[HSE06] antiperovskite Mg3SbN: net magnetization = 0.00 μB per atom
[r2SCAN+U] K9Fe2O7 (P213): net magnetization = 0.50 μB per atom
[PBEsol] TiAgF6 (P-1), +1% biaxial strain in the (001) plane: net magnetization = 0.12 μB per atom
[r²SCAN] MnHfSb2 (P-3m1), (10-10) surface, 10.3 Å film: net magnetization = 1.00 μB per atom
[r2SCAN+rVV10] K2BiCrSe4 (P2/m): net magnetization = 0.00 μB per atom
[r2SCAN+U] Al4VO7 (Cmcm): net magnetization = 0.00 μB per atom
[r2SCAN+U+rVV10] TlVHCl6 (P1): net magnetization = 0.11 μB per atom
[r²SCAN] CrSn2 (Fddd): net magnetization = 0.00 μB per atom
[PBE0] Ca3ZrTi2Si3O15 (C2/c): net magnetization = 0.00 μB per atom
[r2SCAN+U] Rb3Y3PuO8 (R-3m): net magnetization = 0.27 μB per atom
[HSE06] Cs2HfO3 (Cmce): net magnetization = 0.00 μB per atom
[HSE06] aktashite (Cu6Hg3As4S12): net magnetization = 0.00 μB per atom
[r²SCAN] Hf2TiAl3 (P63/mmc): net magnetization = 0.14 μB per atom
[r²SCAN] La2Ru3Mn (R-3m): net magnetization = 0.47 μB per atom
[r²SCAN] Pr4InGe3 (Pmm2) (remark: 4f moments left out; the magnetic order is undecided): net magnetization = 0.01 μB per atom
[r²SCAN] MnIrZn2 (I4/mmm): net magnetization = 1.06 μB per atom
[r2SCAN+rVV10] PtIn2GeS5 (Cmcm): net magnetization = 0.00 μB per atom
[r²SCAN] Pt2Ga2Si (P-3m1): net magnetization = 0.00 μB per atom
[r²SCAN] Ti4NbGe3 (I4/mcm): net magnetization = 0.00 μB per atom
[r²SCAN] VFeSb (P63/mmc) (remark: doubtful: the cells may be in different spin or electronic states, so their differences needn't come from the stated change): net magnetization = 0.79 μB per atom
[HSE06] cadmium orthotellurate (R-3): net magnetization = 0.00 μB per atom
[r²SCAN] Ni2IrSn (P4/mmm): net magnetization = 0.23 μB per atom
[r2SCAN+U+rVV10] K3NaCr2Br9 (P-3m1): net magnetization = 0.47 μB per atom
[r2SCAN+rVV10] Cd3BeS4 (I-42m): net magnetization = 0.00 μB per atom